First-principles data

crystal, symmetry, functional, reflectance contrast between polarisations at 555 nm [points]
cubic B48 Nd7 Th1, Pm-3m, r2SCAN, 0